First-principles data

monoclinic Y4SnPS2 (space group #10) was studied in r2SCAN meta-GGA, where its states at Fermi level with spin-orbit coupling equals 0.29 per eV per atom.
Within r2SCAN meta-GGA, cubic Ra2LuIrO6 (space group #225) is found to have a states at Fermi level with spin-orbit coupling of 0.29 per eV per atom.